With DFT (r2SCAN), we obtain for CaNi₁₀Y (Pmmm, no. 47) an atomic volume of 13.3 A^3/atom.
With MS-B86bl, we obtain for BaPd2Sb2 (I4/mmm) (+3.6% uniaxial strain along [100]) an electronic density of states near the Fermi level (within about 0.2 eV) of 0.419 states/eV per atom, a strain energy Es of 9.594 meV/atom and a uniaxial stress σ (positive in tension) of 3.432 GPa.
Calculations on ScPt5Al2 (I4/mmm) with PET-OMat-S (machine-learned potential) yield an incompressibility of 188 GPa.
With hybrid DFT (HSE06), we obtain for Sm on Sr's site in SrTiO3 (P4mm) (remark: By its imaginary polar vibration the perfect crystal would distort at 0 K, and these numbers are for the undistorted form; 4f levels left out) a (+1/0) CTL above the VBM of 3.36 eV and a donor ionization energy (+1/0) of 0.00 eV.
Calculations on sulfur (S) (P3₂21, no. 154) with PBEsol+SOC yield a calculated minimum vertical band gap of 2.255 eV.
With DFT (r2SCAN), we obtain for Fe4Ir2InSi (P-4m2) a reflectivity (450 nm) of 47 %, a reflectivity (550 nm) of 55 %, a reflectivity (633 nm) of 59 % and a reflectivity (650 nm) of 58 %.
With hybrid DFT (HSE06), we obtain for F₆SrV (R3̄m, no. 166) a net magnetic moment μ of 0.12 Bohr magnetons per atom.
Calculations on P63/mmc Mg(10-11) on I4/mmm Tb2O2Te(102) with r²SCAN+rVV10 with HSE06 band edges (remark: this method failed a lab check: a barrier's change between two metals on one substrate; 4f levels left out) yield an n-type SBH of 0.20 eV and a p-type SBH of 1.56 eV.
Calculations on SrNiSn3 (I4mm) with DFT (r2SCAN) yield a free-carrier plasma energy without interband screening of 4.27 eV, a lowest of the three principal unscreened plasma energies of 3.79 eV, an energy of the lowest plasmon mode of 13.00 eV, a −ε1/ε2 at 633 nm of 0.09, an absorptance averaged over the solar spectrum in the opaque limit of 39 % and a daylight transmittance of a 10 nm film of 19 %.
With vdW-DF3-opt2, we obtain for BiO₈Se₂V (P2₁/c, no. 14) a lattice parameter a of 6.784 angstrom, a b-axis length of 7.156 angstrom, a c-axis lattice parameter of 27.112 angstrom and a unit cell parameter beta of 90.44 °.
Calculations on AgInS₂(110) on a CdSnP₂(110) substrate with r²SCAN+rVV10 with HSE06 band edges yield a barrier height for holes going from the film to the substrate of -0.474 eV and a barrier height for electrons going from the substrate to the film of -0.219 eV.
Calculations on C₇H₇NO₄Se (P2₁2₁2₁, no. 19) with r²SCAN+rVV10 yield a N 2p orbital occupancy per atom of 4.1, a N 2p-band center vs. VBM (occupied states) of -5.51 eV, a Se 4p orbital occupancy per atom of 2.5 and a Se 4p-band center vs. VBM (occupied states) of -4.84 eV.
Calculations on Br₉Hf₂Rb (P2/c, no. 13) with r²SCAN+rVV10 yield an energy offset between the first and second valence bands of 0.00 eV.
With GLLB-SC, we obtain for C₂N₂S₃ (Pnma, no. 62) (at a pressure of 4 GPa) a calculated band gap of 3.71 eV.
With hybrid DFT (HSE06), we obtain for the (001) facet of AgBS₂ (C2/c, no. 15) (slab thickness = 4.6 Å) a surface EA of 3.04 eV.
With DFT (r2SCAN), we obtain for AcF₈Rb₂Tl (P2/m, no. 10) a hole eff. mass (a direction) of 7.4 m_e and a b-axis hole mass mh,b of 15 m_e.
With revPBE+D3, we obtain for cubic cesium lead chloride an incompressibility of 22 GPa. In experiments on it, the bulk modulus is 20.5 GPa (cubic perovskite, 323 K, adiabatic, from single-crystal constants, pulse ultrasonic elastic constants).
Calculations on AlO₃Si (P3̄1m, no. 162) with SevenNet-l3i5+D3(BJ) (machine-learned potential) yield a Voigt–Reuss–Hill shear modulus of 69.96 GPa, an isotropic Young's modulus in the Voigt–Reuss–Hill (VRH) scheme of 174.7 GPa, an elastic modulus C11 of 337.1 GPa, an elastic modulus C12 of 97.12 GPa, an elastic modulus C13 of 43.96 GPa and an elastic modulus C33 of 128.9 GPa.
Calculations on the (101̄) facet of O₅TaV (P2₁/c, no. 14) (O termination above O, O, V, V, O and TaO₃, from the bulk band edges) with hybrid DFT (HSE06) yield a surface EA of 6.31 eV.
Calculations on BrCl₆HV (P1, no. 1) with r²SCAN+rVV10 yield a distance to the convex hull of 54 meV/atom, a cohesive energy of the solid of 2.78 eV atom⁻¹ and a theoretical density of 2.50 g/cm^3.
Calculations on Sr on Y's site in SrY2O4 (Cmcm) (in the growth that favours it most) with r²SCAN with HSE06 band edges (remark: further charges may be stable) yield a defect formation energy at the valence band maximum (q = +1) of 1.88 eV, a defect formation energy at the valence band maximum (q = 0) of 1.47 eV and a defect formation energy at the valence band maximum (q = -1) of 2.55 eV.
With r²SCAN+rVV10, we obtain for SeTeZr (P3m1, no. 156) a wavelength of the dip in reflectivity of 450 nm and a reflectance at the local minimum of the reflection spectrum of 22 %.
Calculations on Al₃MgZn (P2₁/m, no. 11) with DFT (r2SCAN) yield an average volume of magnesium atoms by Bader partitioning of 6.7 Å3, an average volume of zinc atoms by Bader partitioning of 24.5 Å3 and an average volume of aluminum atoms by Bader partitioning of 18.8 Å3.
Calculations on InSe₄Sr₂ (P1̄, no. 2) with r²SCAN+rVV10 yield a distance to the convex hull of 48 meV/atom, a cohesive energy of the solid of 4.06 eV atom⁻¹ and a theoretical density of 5.06 g/cm^3.
With DFT (r2SCAN), we obtain for the (100) facet of cesium strontium fluoride (CsSrF₃) (Pm3̄m, no. 221) (half a layer of CsF termination above SrF₂) a surface relaxation Δz of the outer Cs atoms (relative to the slab center, outward positive) of -0.21 angstrom and a surface relaxation Δz of the outer F atoms (relative to the slab center, outward positive) of -0.07 angstrom.
Calculations on monolayer ZrS3 on As(01-12) with r²SCAN+rVV10 yield an unrelaxed W_sep of 0.336 J m-2, an interlayer spacing at the contact of 3.289 angstrom, a work function Φ of the contact of 4.458 eV and a VL shift on addition of the two-dimensional layer of 0.345 eV.
With DFT (r2SCAN), we obtain for LuAsO4 (I41/amd) a Lu 5d orbital occupancy per atom of 1.1, a Lu 5d-band center vs. VBM (occupied states) of -2.81 eV, a Lu 4f orbital occupancy per atom of 14, a Lu 4f-band center vs. VBM (occupied states) of -1.28 eV, an As 4s orbital occupancy per atom of 0.5 and an As 4s-band center vs. VBM (occupied states) of -8.01 eV.
Calculations on holes in LiRh₂Si₂ (P4/mbm, no. 127) with r²SCAN+SOC (remark: The undoped crystal's own electrons and holes change the coefficient by 10 μV/K or more up to 10²¹ per cm³ at 300 K, up to 10²¹ at 600 K and up to 10²¹ at 900 K, and the second set's often at heavier doping and lower temperature too. Those values hang on the overlap, and on giving electrons and holes the same relaxation time. HSE06 gives these bands no gap) yield a thermoelectric power (TEP) at 900 K with doping of 1e+18 per cubic centimetre of 6 μV/K, a thermoelectric power (TEP) at 900 K with doping of 1e+19 per cubic centimetre of 6 μV/K, a thermoelectric power (TEP) at 900 K with doping of 1e+20 per cubic centimetre of 6 μV/K and a thermoelectric power (TEP) at 900 K with doping of 1e+21 per cubic centimetre of 7 μV/K.
With DFT (r2SCAN), we obtain for CaGa₂Mg₂N₄ (Cm, no. 8) a lattice parameter a of 11.35 angstrom, a b-axis length of 3.291 angstrom, a c-axis lattice parameter of 8.157 angstrom, a theoretical density of 4.200 g/cm^3, a mean nearest-neighbor separation of 2.034 angstrom and a β angle of the conventional unit cell of 132.5 °.
With DFT (r2SCAN), we obtain for Ge₃Mo₅ (I4/mcm, no. 140) (T/K = 300) (remark: metallic, and in good metals electrons carry most of the heat; the lattice part leaves out scattering by electrons, so may be too high) a κL,a of 7.2 W m⁻¹ K⁻¹, a lattice thermal conductivity along [010] of 7.2 W m⁻¹ K⁻¹ and a phonon thermal conductivity parallel to c of 9.6 W m⁻¹ K⁻¹.
With r²SCAN+SOC, we obtain for CB electrons in strontium tellurite (SrTeO₃) (P2₁/c, no. 14) a maximum PF/τ at 300 K of 6.9 ×10¹⁰ W/(m K² s), a maximum PF/τ at 600 K of 14 ×10¹⁰ W/(m K² s) and a maximum PF/τ at 900 K of 20 ×10¹⁰ W/(m K² s).
Calculations on LaB2O4Cl (P-1) with DFT (r2SCAN) yield a hole mass 8° off the (010) normal of 0.98 m_e and a hole eff. mass (a direction) of 9.1 m_e.